Calculated properties

crystal	symmetry	method	result
Ti2ZrHfO8	I-4, No. 82	LDA	unit cell volume 247.0 Å³; number of formula units Z 2
yellow InCl	-	BEEF-vdW	unit cell volume (Z = 32) 2165 Å³
Ag6Si	R-3m, No. 166	SevenNet-l3i5 (machine-learned potential)	unit cell volume (hexagonal axes, 21 atoms) 371.3 Å³; volume per atom 17.68 Å³
Cs2GeCl6	Fm-3m, No. 225	rev-vdW-DF2	unit cell volume 1059 Å³; number of formula units Z 4